Simulation summary

formula  space group  method  result
CsCu$_{2}$TaSe$_{4}$  Ama2  r2SCAN+rVV10  mean Bader charge (Cs) 0.82 e; mean Bader charge (Cu) 0.34 e; mean Bader charge (Ta) 1.72 e; mean Bader charge (Se) -0.81 e
NiPtTe$_{2}$  P3m1  r2SCAN+rVV10  mean Bader charge (Ni) 0.10 e; mean Bader charge (Pt) -0.50 e; mean Bader charge (Te) 0.20 e
TiNb$_{14}$Ir  Cmmm  r²SCAN  mean Bader charge (Ti) 0.92 e; mean Bader charge (Nb) 0.08 e; mean Bader charge (Ir) -2.07 e
Sc$_{3}$Ir$_{2}$  P$\bar{3}$m1  r²SCAN  mean Bader charge (Sc) 1.54 e; mean Bader charge (Ir) -2.30 e
VRhGa$_{2}$  Fm$\bar{3}$m  r²SCAN  mean Bader charge (V) 0.87 e; mean Bader charge (Rh) -1.08 e; mean Bader charge (Ga) 0.10 e
TiCu$_{6}$Zn  C2/m  r²SCAN  mean Bader charge (Ti) 1.40 e; mean Bader charge (Cu) -0.27 e; mean Bader charge (Zn) 0.23 e
FeCo$_{3}$Sb$_{12}$  R$\bar{3}$  r²SCAN  mean Bader charge (Fe) 0.04 e; mean Bader charge (Co) -0.23 e; mean Bader charge (Sb) 0.06 e
Y$_{5}$Mg$_{5}$Fe$_{4}$Al$_{12}$Si$_{6}$  P4/mmm  r²SCAN  mean Bader charge (Y) 1.44 e; mean Bader charge (Mg) 1.52 e; mean Bader charge (Fe) -1.83 e; mean Bader charge (Al) 0.00 e; mean Bader charge (Si) -1.25 e
SrCuAg  I$\bar{4}$m2  r²SCAN  mean Bader charge (Sr) 1.38 e; mean Bader charge (Cu) -0.57 e; mean Bader charge (Ag) -0.81 e
TeS$_{2}$  Pbcn  r2SCAN+rVV10  mean Bader charge (Te) 1.29 e; mean Bader charge (S) -0.64 e
Li$_{4}$Y$_{3}$ScS$_{8}$  R$\bar{3}$m  r²SCAN  mean Bader charge (Li) 0.91 e; mean Bader charge (Y) 2.01 e; mean Bader charge (Sc) 1.90 e; mean Bader charge (S) -1.45 e
MgHf$_{3}$Pd$_{12}$  P4/mmm  r²SCAN  mean Bader charge (Mg) 1.60 e; mean Bader charge (Hf) 1.84 e; mean Bader charge (Pd) -0.59 e